{"formula": "Ni4Bi3LaO12", "sg": "P1, #1", "xc": "DFT-r2SCAN", "volume of the conventional unit cell (Z = 1) [Å³]": 225.8}
{"formula": "Al2NP", "sg": "R3m, #160", "xc": "vdW-DF-C09", "volume of the conventional unit cell (hexagonal axes) [Å³]": 183.5, "number of formula units Z": 3}
{"formula": "CoWAs8", "sg": "P-31c, #163", "xc": "DFT-PBE", "volume of the conventional unit cell [Å³]": 363.4, "number of atoms in the cell": 20}
{"formula": "IrAg3I2F6", "sg": "C2/m, #12", "xc": "DFT-r2SCAN", "volume of the conventional unit cell (24 atoms) [Å³]": 477.8}
{"formula": "4H-ZnSe", "sg": "P63mc, #186", "xc": "DFT-PBE", "volume of the conventional unit cell (8 atoms) [Å³]": 188.9}
{"formula": "HoCu2O4", "sg": "C2/c", "xc": "DFT-HSE06", "volume of the conventional unit cell (Z = 4) [Å³]": 300.4}
{"formula": "antiperovskite Mg3NAs", "xc": "DFT (LDA)", "volume of the conventional unit cell (Z = 1) [Å³]": 71.87}
{"formula": "Sn7Nb10", "sg": "P-31m, #162", "xc": "DFT-r2SCAN", "volume of the conventional unit cell (Z = 1) [Å³]": 333.7, "volume per atom [Å³]": 19.63}